Calculated properties

Calculations on GaAl<sub>2</sub>N<sub>3</sub> in I4/mmm with HSE06 yield a conventional cell volume of 103.2 Å³ and a number of formula units Z of 2.
With r²SCAN+rVV10, we obtain for SrGdCuSe3 in Pnma a volume of the unit cell of 588.2 Å³ and a number of formula units Z of 4.
With PBEsol, we obtain for In<sub>7</sub>P<sub>2</sub>AsSb<sub>4</sub> in R3m a volume of the unit cell (hexagonal axes, Z = 3) of 1301 Å³.
With MACE-MPA-0 (machine-learned potential), we obtain for LiTlS in P3m1 a volume of the conventional unit cell of 74.53 Å³, a number of atoms in the cell of 3 and a volume per atom of 24.84 Å³.
With LDA, we obtain for Ta<sub>2</sub>MoCo<sub>9</sub> in R3m a cell volume (hexagonal axes) of 399.9 Å³ and a number of atoms in the cell of 36.
Calculations on BiBr<sub>2</sub>I in P6<sub>3</sub>/mmc with r2SCAN yield a cell volume V (Z = 2) of 277.3 Å³.
Calculations on Ge2As2Te5 in P-3m1 with rev-vdW-DF2 yield a cell volume of 247.9 Å³, a number of formula units Z of 1 and a volume per atom of 27.54 Å³.
With HISS, we obtain for Ca<sub>2</sub>SnPbAsP in P4mm a unit-cell volume of 163.1 Å³ and a number of atoms in the cell of 6.
With PBE, we obtain for pseudobrookite MgTi<sub>2</sub>O<sub>5</sub> a volume of the unit cell (32 atoms) of 372.8 Å³.
With HSE06, we obtain for InB<sub>3</sub>As<sub>2</sub>Sb<sub>2</sub> in R3m a unit cell volume (hexagonal axes, Z = 3) of 458.5 Å³.
Calculations on ordered CdS<sub>0.5</sub>Te<sub>0.25</sub>Se<sub>0.25</sub> in Pm with WC yield a cell volume V (8 atoms) of 220.6 Å³.
Calculations on SrBi<sub>2</sub>O<sub>6</sub> in P-31m with BLYP yield a unit cell volume (9 atoms) of 160.4 Å³.
With r²SCAN+rVV10, we obtain for SrAlSbO in P6<sub>3</sub>mc a unit cell volume (Z = 2) of 186.2 Å³ and a volume per atom of 23.27 Å³.
With r2SCAN, we obtain for K<sub>3</sub>PtO<sub>2</sub> in Pnnm a cell volume (12 atoms) of 265.7 Å³.
Calculations on WMo<sub>8</sub> in I4/mmm with PBEsol yield a unit cell volume (Z = 2) of 276.7 Å³ and a volume per atom of 15.37 Å³.
Calculations on CsGdBeS<sub>3</sub> in Cmcm with r²SCAN+rVV10 yield a volume of the unit cell (24 atoms) of 627.1 Å³.
Calculations on ScTi3N4 in Cmmm with r2SCAN yield a cell volume of 158.1 Å³ and a number of atoms in the cell of 16.
Calculations on GaBNP in P3m1 with PBE yield a unit cell volume (4 atoms) of 48.40 Å³.
Calculations on CaPt<sub>3</sub>P in P4mm with OFR2 yield a unit cell volume (Z = 1) of 86.30 Å³ and a volume per atom of 17.26 Å³.
With LDA, we obtain for RbBiSTe in R3m a unit cell volume (hexagonal axes, Z = 3) of 383.1 Å³.
With PET-MAD-S 1.6 (machine-learned potential), we obtain for GaAl3In2N6 in P3m1 a cell volume (12 atoms) of 146.7 Å³.
With PBEsol, we obtain for fluorite TiO2 in Fm-3m a unit cell volume (12 atoms) of 109.4 Å³.
With HSE06, we obtain for OsCu<sub>5</sub> in Cmmm a unit cell volume of 147.4 Å³ and a number of atoms in the cell of 12.
Calculations on MnPdGe<sub>2</sub> in P-3m1 with r2SCAN yield a volume of the conventional unit cell (Z = 1) of 67.16 Å³.